formula; space group; functional; vibrational entropy (50 K) [J/(mol K)]; vibrational entropy (100 K) [J/(mol K)]; vibrational entropy (200 K) [J/(mol K)]; vibrational entropy (298 K) [J/(mol K)]; vibrational entropy (600 K) [J/(mol K)]; vibrational entropy (1000 K) [J/(mol K)]; experimental value
orthorhombic CuMnSnS4; Imma; r²SCAN; 18.9; 63.7; 147.7; 209.3; 325.5; 413.0; -
BaMg3TiN4; Cm; r²SCAN; 9.9; 36.9; 103.5; 163.8; 298.8; 407.7; -
La2ZrSe5; Pnma; r²SCAN+rVV10; 36.8; 113.6; 229.6; 304.8; 440.8; 542.4; -
cubic La3YO6; Ia-3; r²SCAN; 17; 63; 162; 241; 401; 525; -
hexagonal Yb4OCl6; P6_3mc; r²SCAN; 68; 170; 322; 422; 607; 746; -
orthorhombic SrYCuSe2S; Cmcm; r²SCAN; 26.4; 81.6; 166.2; 221.4; 323.4; 399.6; -
cubic Ca3Sc2Si3O12 (calcium scandium silicate); Ia-3d; r²SCAN; 8; 50; 176; 298; 578; 816; -
monoclinic NaSH (sodium hydrogen sulfide); P2_1/m; r²SCAN; 8.7; 28.5; 60.6; 83.4; 127.5; 161.7; NaSH (R-3m): standard entropy 82.8 J/(mol K) (298.15 K)
hexagonal YbCuBi; P6_3mc; r²SCAN; 28.2; 66.6; 114.0; 143.1; 195.0; 233.1; -
tetragonal Sr4OF6; P4_2/nmc; r²SCAN; 22; 85; 211; 305; 486; 624; -
trigonal Na2UF6; P-3; r²SCAN+U; 19.8; 69.3; 169.2; 243.9; 391.5; 503.1; -
orthorhombic Ca3SbP; Pmmn; r²SCAN+rVV10; 20.5; 61.5; 128.5; 174.0; 258.5; 321.5; -